Q: What does HSE06 give for RbCrVCl6 (space group P-31c) (+0.5% biaxial strain in the (0001) plane)?
A: The out-of-plane strain normal to (0001) is -0.485 %.